Simulation summary

TiCl2 [P-3m1] | rVV10 | cell volume (Z = 1) 59.72 Å³
rubidium cesium technetium oxide Rb2CsTcO4 [I-4, tetragonal] | HSE06 | cell volume 368.3 Å³ | number of atoms in the cell 16
Ba2ZrNbO6 [P4/mmm] | PET-OMAD-S (machine-learned potential) | cell volume (Z = 1) 141.1 Å³
SnGeO3 [R-3, rhombohedral] | rev-vdW-DF2 | cell volume (hexagonal axes, 30 atoms) 470.4 Å³ | volume per atom 15.68 Å³
Sr6Bi3I2Br [C2/m, monoclinic] | WC | cell volume (Z = 2) 921.4 Å³
rock-salt BaSe [Fm-3m] | LDA | cell volume 276.7 Å³ | number of atoms in the cell 8
tetragonal CaTiO3 [I4/mcm] | r2SCAN | cell volume 225.0 Å³ | number of formula units Z 4 | volume per atom 11.25 Å³
Hf4GeSiC2 [P-6m2] | r2SCAN | cell volume 125.0 Å³ | number of formula units Z 1
inverse perovskite Sr3GeO [Pnma, orthorhombic] | r2SCAN | cell volume 515.6 Å³ | number of formula units Z 4
rubidium lithium niobium sulfide Rb2LiNbS4 [Fddd, orthorhombic] | r²SCAN+rVV10 | cell volume 1823 Å³ | number of formula units Z 8
InGa3Al4Sb4As4 [P1, triclinic] | HSE06 | cell volume 425.4 Å³ | number of formula units Z 1
ordered Si2.5Ge0.5N4 [R-3m, rhombohedral] | PET-MAD-S 1.6 (machine-learned potential) | cell volume (hexagonal axes) 357.0 Å³ | number of atoms in the cell 42
magnesium zinc vanadium oxide MgZnV2O6 [Amm2, orthorhombic] | TM | cell volume 281.7 Å³ | number of formula units Z 2
β-CdTeO3 | optB86b-vdW | cell volume 1195 Å³ | number of atoms in the cell 80
strontium lanthanum iron oxide Sr2LaFe3O9 [P-3m1, trigonal] | r2SCAN | cell volume 171.0 Å³ | number of formula units Z 1 | volume per atom 11.40 Å³
Ga4N2PAs [Pmm2, orthorhombic] | vdW-DF-cx (remark: doubtful: it relaxed to a cell whose proportions differ from the given one's by over 8%) | cell volume (8 atoms) 153.8 Å³
C14H18CdO12S2 [P-1, triclinic] | r²SCAN+rVV10 | cell volume (47 atoms) 437.1 Å³
potassium tantalum oxide KTaO3 [Pm-3m, cubic] | PET-OMAD-S (machine-learned potential) | cell volume 63.28 Å³ | number of atoms in the cell 5
intermetallic Cr2NiAu [P4/mmm, tetragonal] | r2SCAN | cell volume 56.29 Å³ | number of formula units Z 1 | volume per atom 14.07 Å³
intermetallic Ag5Sn [C2, monoclinic] | AM05 | cell volume (Z = 2) 211.1 Å³
gold oxide AuO2 [P42/mnm, tetragonal] | rVV10 (remark: doubtful) | cell volume (Z = 2) 74.51 Å³ | volume per atom 12.42 Å³
Cu2In2Se2TeS [P1, triclinic] | PBEsol | cell volume 196.1 Å³ | number of formula units Z 1
Ba2SiS4 [Ama2, orthorhombic] | r2SCAN | cell volume (28 atoms) 801.6 Å³
Ga3NAs2 [P3m1] | PET-MAD-S 1.6 (machine-learned potential) | cell volume (12 atoms) 225.4 Å³
potassium lithium aluminum iodide KLiAl2I8 [P-3, trigonal] | r²SCAN+rVV10 | cell volume 462.2 Å³ | number of formula units Z 1 | volume per atom 38.52 Å³
BaY2Mo2O3N4 [I4/mmm, tetragonal] | r²SCAN+rVV10 | cell volume (Z = 2) 311.5 Å³
Ba3Ta6Si4O26 [P-62m, hexagonal] | HSE06 | cell volume 547.6 Å³ | number of atoms in the cell 39 | volume per atom 14.04 Å³
strontium silver silicide SrAg2Si2 [I4/mmm, tetragonal] | r2SCAN | cell volume (Z = 2) 202.1 Å³
InGa4P4Sb [R3m, rhombohedral] | r2SCAN | cell volume (hexagonal axes) 688.1 Å³ | number of atoms in the cell 30 | volume per atom 22.94 Å³
Eu2MgAg [Amm2] | PBE | cell volume 250.7 Å³ | number of atoms in the cell 8
LaBiO4 [C2/c] | HSE06 | cell volume (Z = 4) 353.1 Å³
In5N2As2Sb [R3m, rhombohedral] | PBEsol | cell volume (hexagonal axes, 30 atoms) 711.5 Å³